{"compound": "rock-salt GeSe", "space_group": "Fm3̄m, no. 225", "method": "SCAN", "unit-cell volume [Å³]": 175.8, "number of atoms in the cell": 8}
{"compound": "O3-NaCrO2", "space_group": "R-3m", "method": "DFT-PBEsol", "remark": "not the ground state", "conventional cell volume (hexagonal axes, Z = 3) [Å³]": 121.8}
{"compound": "BaPtSn₂Si", "space_group": "I4mm, no. 107", "method": "DFT-r2SCAN", "unit-cell volume [Å³]": 244.3, "number of atoms in the cell": 10}
{"compound": "RhAsS", "space_group": "Pmn2₁, no. 31", "method": "DFT-r2SCAN", "unit cell volume (6 atoms) [Å³]": 101.0}
{"compound": "Y₄SbO₄Cl", "space_group": "P2/m, no. 10", "method": "DFT-PBE", "unit cell volume [Å³]": 184.7, "number of formula units Z": 1}
{"compound": "Ni₅Cu₄", "space_group": "I4/mmm, no. 139", "method": "DFT-PBEsol", "volume of the conventional unit cell (Z = 2) [Å³]": 193.0}
{"compound": "Sr₂MoWO₆", "space_group": "P1̄, no. 2", "method": "DFT-HSE06", "unit cell volume [Å³]": 124.7, "number of formula units Z": 1}
{"compound": "MgYAlPb₂", "space_group": "P3m1, no. 156", "method": "DFT-HSE06", "conventional cell volume [Å³]": 135.8, "number of atoms in the cell": 5}
{"compound": "In₂AlP₃", "space_group": "Imm2, no. 44", "method": "DFT-PBEsol", "unit cell volume [Å³]": 282.8, "number of atoms in the cell": 12}
{"compound": "TiIBr", "space_group": "R3m", "method": "HSE06+D3", "cell volume V (hexagonal axes) [Å³]": 256.8, "number of formula units Z": 3}
{"compound": "Ti₁₃Si₃B₂₀", "space_group": "P6̄m2, no. 187", "method": "DFT-PBEsol", "unit cell volume (Z = 1) [Å³]": 342.7, "volume per atom [Å³]": 9.520}
{"compound": "WTiIr₂O₈", "space_group": "Immm, no. 71", "method": "PET-OMat-S (machine-learned potential)", "unit cell volume (Z = 2) [Å³]": 269.3, "volume per atom [Å³]": 11.22}
{"compound": "BaPdNiSi", "space_group": "R3m", "method": "r²SCAN+rVV10", "unit cell volume (hexagonal axes) [Å³]": 251.1, "number of atoms in the cell": 12, "volume per atom [Å³]": 20.93}
{"compound": "PbSnSSe", "space_group": "R3m, no. 160", "method": "N12", "cell volume (hexagonal axes, 24 atoms) [Å³]": 637.7, "volume per atom [Å³]": 26.57}
{"compound": "BaMg₂As₂", "space_group": "Fddd, no. 70", "method": "DFT-r2SCAN", "cell volume V [Å³]": 1095, "number of atoms in the cell": 40, "volume per atom [Å³]": 27.39}
{"compound": "Ru₂IrNi₂Al₅", "space_group": "P4mm, no. 99", "method": "DFT (LDA)", "unit-cell volume [Å³]": 124.0, "number of formula units Z": 1}